{"compound": "glassy Al0.25Hf0.125O0.625", "system": "interstitial O", "method": "HSE", "remark": "this method failed its lab check; a learned potential made the glass", "standard deviation of the (0/-1) charge transition level above the VBM across sites [eV]": 0.28, "standard deviation of the (-1/-2) charge transition level above the VBM across sites [eV]": 0.51, "standard deviation of the (0/-2) charge transition level above the VBM across sites [eV]": 0.26}
{"compound": "glassy In0.4O0.6", "system": "W-for-In substitution", "method": "HSE", "remark": "this method failed its lab check; a learned potential made the glass; only 2 of 5 sites gave a value", "standard deviation of the (+3/+2) charge transition level above the VBM across sites [eV]": 0.10}
{"compound": "glassy Ta0.2857O0.7143", "system": "Al-for-Ta substitution", "method": "HSE", "remark": "this method failed its lab check; a learned potential made the glass", "standard deviation of the (0/-1) charge transition level above the VBM across sites [eV]": 0.25, "standard deviation of the (-1/-2) charge transition level above the VBM across sites [eV]": 0.21, "standard deviation of the (0/-2) charge transition level above the VBM across sites [eV]": 0.16}